Simulation summary

Q: What does LDA give for Pb3CdSnS5 in R3m, no. 160?
A: The unit-cell volume (hexagonal axes) is 695.9 Å³, the number of atoms in the cell is 30 and the volume per atom is 23.20 Å³.